{"formula": "Cu₂In₂O₅", "sg": "Pna2₁", "xc": "r2SCAN", "energy above hull [meV/atom]": 25, "cohesive energy [eV/atom]": 4.32, "density [g/cm³]": 6.77}
{"formula": "BaMg₂CrN₄", "sg": "Pmn2₁", "xc": "r2SCAN", "energy above hull [meV/atom]": 74, "cohesive energy [eV/atom]": 4.37, "density [g/cm³]": 4.28}
{"formula": "GdClF₂", "sg": "Cmcm", "xc": "r2SCAN", "energy above hull [meV/atom]": 0.0, "cohesive energy [eV/atom]": 5.58, "density [g/cm³]": 5.84}
{"formula": "K₃Ba₂PuO₆", "sg": "C2/m", "xc": "r2SCAN", "energy above hull [meV/atom]": 0.0, "cohesive energy [eV/atom]": 4.76, "density [g/cm³]": 5.29, "formation energy with spin-orbit coupling [eV/atom]": -2.545}
{"formula": "LaAgTe2", "sg": "P21/c", "xc": "r2SCAN+rVV10", "energy above hull [meV/atom]": 6, "cohesive energy [eV/atom]": 4.33, "density [g/cm³]": 7.01, "formation energy with spin-orbit coupling [eV/atom]": -1.218}
{"formula": "Ag₂ScAlTe₄", "sg": "I-4", "xc": "r2SCAN+rVV10", "energy above hull [meV/atom]": 100, "cohesive energy [eV/atom]": 3.60, "density [g/cm³]": 5.20, "formation energy with spin-orbit coupling [eV/atom]": -0.556}
{"formula": "Cs₂KZn₂F₇", "sg": "I4/mmm", "xc": "r2SCAN", "energy above hull [meV/atom]": 8, "cohesive energy [eV/atom]": 3.77, "density [g/cm³]": 4.80}
{"formula": "FrAg3O2", "sg": "P-3m1", "xc": "r2SCAN+rVV10", "energy above hull [meV/atom]": 73, "density [g/cm³]": 6.67, "formation energy with spin-orbit coupling [eV/atom]": -0.437}
{"formula": "Li₃SmDy₂Se₆", "sg": "C2/m", "xc": "r2SCAN", "remark": "4f levels left out", "energy above hull [meV/atom]": 1, "density [g/cm³]": 5.72}
{"formula": "Ba₂Cu₃O₄Br₂", "sg": "I4/mmm", "xc": "r2SCAN+U", "energy above hull [meV/atom]": 0.0, "density [g/cm³]": 5.04}
{"formula": "K2PtTeS", "sg": "Imm2", "xc": "r2SCAN+rVV10", "energy above hull [meV/atom]": 43, "cohesive energy [eV/atom]": 3.69, "density [g/cm³]": 5.19, "formation energy with spin-orbit coupling [eV/atom]": -0.964}
{"formula": "LiYCoF6", "sg": "P42nm", "xc": "r2SCAN+U", "energy above hull [meV/atom]": 82, "density [g/cm³]": 3.90}